Calculated properties

Q: What does PBEsol give for In2Ga2SbAs3 (#99)?
A: The volume of the conventional unit cell (8 atoms) is 175.8 Å³.